Calculated properties

[r2SCAN] BaAg3Ga2 in Cmcm: lightness (L*) = 80, a* = 4, b* (CIELAB color) = 1, CIELAB chroma C* = 4
[r2SCAN] Ba3In4Ge2 in C2/m: electronic DOS at the Fermi energy = 0.35 per eV per atom
[TM] GaAl4As2Sb3 in I-4m2: ΔHf = -0.1 eV atom⁻¹
[r2SCAN+U] MgMn2(PO4)2 in P-1, 600 K: a-axis lattice thermal conductivity = 2.5 W/(m·K), phonon thermal conductivity along b = 2.5 W/(m·K), κL along c = 2.1 W/(m·K)
[r2SCAN+rVV10] AgSn2Sb in R-3m: interband part of Im ε(ω) at a photon energy of 3 eV = 7.5, interband part of Im ε(ω) at a photon energy of 5 eV = 2.6
[PET-OMAD-S (machine-learned potential)] CuBC4N4 in P-43m, (111) biaxial strain, ε = +1.2%: atomic volume = 16 Å3/atom
[r2SCAN] Rh3Te4 in C2/m: Bader partial charge averaged over Rh sites = -0.16 e, Bader partial charge averaged over Te sites = 0.12 e
[HSE06] BaTaO3 in Pm-3m: atomic volume = 14 Å3/atom
[r2SCAN] Ba2Ga5Sn3 in C2/c: shear elastic modulus = 15.2 GPa, modulus of elasticity in tension = 41.3 GPa, lateral contraction ratio ν = 0.36, theoretical density = 6.23 g/cm^3, B = 47.3 GPa, universal anisotropy index A^U = 14
[r2SCAN+rVV10] amorphous SiBON (32 at.% Si, 8 at.% B, 28.2 at.% O and 31.8 at.% N) (remark: a learned potential made the glass; the cells have voids): optical relative permittivity ε_opt = 3.06, static dielectric constant = 5.85
[r2SCAN] TiMnIrAl in I-4m2: bulk modulus = 164 GPa
[HSE06] xenotime-type DyAsO4(110), t_film = 5.0 Å: largest atomic spin magnetic moment = 4.911 Bohr magnetons